[LAK] AlNiPtCo₂Si [I2₁2₁2₁, orthorhombic], -1% biaxial strain in the (100) plane: density of states within about 0.4 eV of the Fermi level = 0.748 states/eV per atom
[r²SCAN] Ag₃Pd₆Ge [P2₁/m, monoclinic]: volume = 15.7 Å³ per atom